formula  symmetry  functional  result
tetragonal GeO2 (germania)  I4/m, tetragonal  rigid-ion Morse (force field)  volume of the conventional unit cell 278.1 Å³; number of formula units Z 8
hexagonal SrCu2Al  P63/mmc, hexagonal  hybrid DFT (HSE06)  unit cell volume 174.0 Å³; number of formula units Z 2
monoclinic La5Os2O12  C2/m, monoclinic  hybrid DFT (HSE06)  conventional cell volume (38 atoms) 571.1 Å³; volume per atom 15.03 Å³
rhombohedral Ba2Cu2S  R-3m, rhombohedral  DFT (r2SCAN)  unit cell volume (hexagonal axes, Z = 3) 421.2 Å³